First-principles data

TiAgGa (Amm2) (on the lattice of ScAgGa) was studied in PBEsol+DMFT, where its linear specific heat coefficient γ equals 9.144 mJ/(mol K²).

Within r²SCAN, LaScPd2Ge2 (P-3m1) is found to have a hull distance of 0.0 meV atom⁻¹, a cohesive energy E_c of 5.00 eV/atom, a N(E_F) of 0.35 per eV per atom, a γ_bare of 4.98 mJ/(mol K²) and a mass per unit volume of 7.52 g/cm³.